Calculated properties

- CaTi$_2$O$_5$ (Pbam), calculated at 600 K: r2SCAN meta-GGA median phonon MFP for thermal transport 4.6 nm, median speed of heat-carrying phonons 3.7 km/s, median τ of heat-carrying phonons 1.3 ps
- Ca$_3$SF$_3$ (R-3), calculated at 600 K: r2SCAN meta-GGA median phonon MFP for thermal transport 9.8 nm, median speed of heat-carrying phonons 3.4 km/s, median τ of heat-carrying phonons 2.6 ps
- ScGaO$_3$ (P6$_3$cm), calculated at 300 K: r2SCAN meta-GGA median phonon MFP for thermal transport 58 nm, median speed of heat-carrying phonons 4.1 km/s, median τ of heat-carrying phonons 14 ps
- KBe$_2$(BO$_3$)F$_2$ (R32), calculated at 300 K: r2SCAN meta-GGA median phonon MFP for thermal transport 4.0 nm, median speed of heat-carrying phonons 3.7 km/s, median τ of heat-carrying phonons 1.1 ps
- CaSc$_2$O$_4$ (Cmcm), calculated at 300 K: r2SCAN meta-GGA median phonon MFP for thermal transport 25 nm, median speed of heat-carrying phonons 4.2 km/s, median τ of heat-carrying phonons 5.5 ps
- NiIn$_2$SnO$_6$ (R3), calculated at 300 K: r2SCAN+U median phonon MFP for thermal transport 96 nm, median speed of heat-carrying phonons 3.1 km/s, median τ of heat-carrying phonons 25 ps
- MnGeTeO6 (P312), at 300 K: r2SCAN+U median phonon MFP for thermal transport 41 nm, median speed of heat-carrying phonons 3.4 km/s, median τ of heat-carrying phonons 11 ps
- Cr (Pm-3n), at 600 K: r2SCAN meta-GGA median phonon MFP for thermal transport 39 nm, median speed of heat-carrying phonons 3.3 km/s, median τ of heat-carrying phonons 12 ps
- MnZr$_2$TaO$_8$ (C2/m), calculated at 600 K: r2SCAN+U median phonon MFP for thermal transport 5.7 nm, median speed of heat-carrying phonons 3.2 km/s, median τ of heat-carrying phonons 1.8 ps
- La$_2$SiO$_4$(CO$_3$) (P-1), calculated at 300 K: r2SCAN meta-GGA median phonon MFP for thermal transport 12 nm, median speed of heat-carrying phonons 2.5 km/s, median τ of heat-carrying phonons 4.5 ps
- FeSnSbO$_6$ (P4$_2$nm), calculated at 300 K: r2SCAN+U median phonon MFP for thermal transport 86 nm, median speed of heat-carrying phonons 3.7 km/s, median τ of heat-carrying phonons 18 ps
- CsAlF$_4$·2H$_2$O (C2/c), calculated at 300 K: r2SCAN meta-GGA median phonon MFP for thermal transport 2.8 nm, median speed of heat-carrying phonons 1.7 km/s